Simulation summary

At the r2SCAN level, the 193Ir Mössbauer spectrum of CaIr4Ge6 in I-42m shows an isomer shift at Ir nuclei with respect to a metallic Ir absorber of -0.25 mm/s.
According to r2SCAN, the 193Ir Mössbauer parameters of cubic IrFeZrHf in F-43m, #216 has an isomer shift at Ir nuclei with respect to a metallic Ir absorber of 2.12 mm/s and an Ir Mössbauer ΔE_Q of 0.00 mm/s.
At the r²SCAN+rVV10 level, the 193Ir Mössbauer parameters of monoclinic IrFe2I8 in Cm, #8 shows an isomer shift at Ir nuclei with respect to a metallic Ir absorber of -1.73 mm/s.
At the r2SCAN level, the 193Ir Mössbauer spectrum of Y4IrGa3 in Pmm2 shows an isomer shift at Ir nuclei with respect to a metallic Ir absorber of 1.72 mm/s.
According to r2SCAN, the 193Ir Mössbauer parameters of hexagonal Ir3CeB2 in P6/mmm, #191 has an isomer shift at Ir nuclei with respect to a metallic Ir absorber of 0.05 mm/s.
According to r2SCAN, the 193Ir Mössbauer parameters of tetragonal AlIr2TiLa in I-4m2, #119 has an isomer shift at Ir nuclei with respect to a metallic Ir absorber of 2.21 mm/s.
At the r2SCAN level, the 193Ir Mössbauer parameters of tetragonal IrRh3 in I4/mmm, #139 shows an isomer shift at Ir nuclei with respect to a metallic Ir absorber of 0.67 mm/s.
According to r2SCAN, the 193Ir Mössbauer parameters of cubic ZnIrSc4 in F-43m, #216 has an isomer shift at Ir nuclei with respect to a metallic Ir absorber of 2.84 mm/s.
According to r2SCAN, the 193Ir Mössbauer parameters of monoclinic IrNiGe2 in P21/m, #11 has an isomer shift at Ir nuclei with respect to a metallic Ir absorber of -0.33 mm/s.
At the r2SCAN level, the 193Ir Mössbauer parameters of orthorhombic Zn5IrTi2 in Pbam, #55 shows an isomer shift at Ir nuclei with respect to a metallic Ir absorber of 1.42 mm/s.
At the r2SCAN level, the 193Ir Mössbauer parameters of tetragonal IrLaPF in P4/nmm, #129 shows an isomer shift at Ir nuclei with respect to a metallic Ir absorber of -0.47 mm/s.